Calculated properties

formula	space group	theory	unit cell volume [Å³]	number of atoms in the cell
TaNbCS2	C2/m, #12	BEEF-vdW	339.8	20